| Formula | Symmetry | Theory | S_vib(50 K) [J/(mol K)] | S_vib(100 K) [J/(mol K)] | S_vib(200 K) [J/(mol K)] | S_vib(298 K) [J/(mol K)] | S_vib(600 K) [J/(mol K)] | S_vib(1000 K) [J/(mol K)] |
|---|---|---|---|---|---|---|---|---|
| Ca2Pd2Al | C2/c, monoclinic | r²SCAN | 18.5 | 62.0 | 130.5 | 176.5 | 261.5 | 324.5 |